DFT results

| Formula | Space group | Functional | Remark | Result |
|---|---|---|---|---|
| InScMgBr6 | P312 | r²SCAN+rVV10 | - | volume of the conventional unit cell 285.8 Å³; number of formula units Z 1 |
| InTi3 | P4/mmm | rev-vdW-DF2 | - | volume of the conventional unit cell 71.52 Å³; number of formula units Z 1 |
| Mg2Zr2(TeO6)(BO3)2 | C2 | r²SCAN | - | volume of the conventional unit cell 405.8 Å³; number of atoms in the cell 38 |
| ZnAg2La2 | C2/m | r²SCAN | - | volume of the conventional unit cell 513.0 Å³; number of formula units Z 4; volume per atom 25.65 Å³ |
| TaAl | P4/mmm | SCAN | - | volume of the conventional unit cell 32.60 Å³; number of atoms in the cell 2 |
| CrTi4Te2 | I4/mcm | r²SCAN | - | volume of the conventional unit cell (28 atoms) 531.2 Å³; volume per atom 18.97 Å³ |
| Pt6Pd2La2Sb | Amm2 | r²SCAN | - | volume of the conventional unit cell (22 atoms) 438.0 Å³; volume per atom 19.91 Å³ |
| NiPtAgCuTi4 | Pmm2 | EAM (force field) | doubtful: it relaxed to a cell whose proportions differ from the given one's by over 8% | volume of the conventional unit cell (Z = 1) 125.4 Å³; volume per atom 15.67 Å³ |